DFT results

optB86b-vdW run on Y2InGe2 (space group P4/mbm, no. 127) finished: total magnetization = 0.00 μB per formula unit
r²SCAN+rVV10 run on Na2SnGeBr6 (space group R3, no. 146) finished: total magnetization = 0.00 μB per formula unit
DFT (r2SCAN) run on CaAlTcO6 (space group F-43m, no. 216) finished: total magnetization = 0.00 μB per formula unit
hybrid DFT (HSE06) run on Mn3Sn2Se2 (space group R-3m, no. 166) finished: total magnetization = 9.89 μB per formula unit
DFT (r2SCAN) run on LaAgAs (space group P6_3/mmc, no. 194) finished: total magnetization = 0.3 μB per formula unit
r²SCAN+U run on Li2HgPuCl8 (space group P2/m, no. 10) finished: total magnetization = 4.00 μB per formula unit
r²SCAN+U run on ZnW2O4 (space group Fd-3m) finished: total magnetization = 0.00 μB per formula unit
r²SCAN+rVV10 run on MgMnSe2 (space group P-4m2, no. 115) finished: total magnetization = 0.00 μB per formula unit
DFT-LDA run on TaMn2AlB4 (space group Pmmm) (remark: another spin order may be lower) finished: total magnetization = 1.56 μB per formula unit
r²SCAN+rVV10 run on Na2ZnCl4 (space group I-42m, no. 121) finished: total magnetization = 0.00 μB per formula unit
LAK run on Mn3Sn (space group P6_3/mmc, no. 194) (remark: other calculations of this phase find no net moment) finished: total magnetization = 9.28 μB per formula unit
r²SCAN+rVV10 run on Hf3C2O (space group C2/m, no. 12) finished: total magnetization = 0.00 μB per formula unit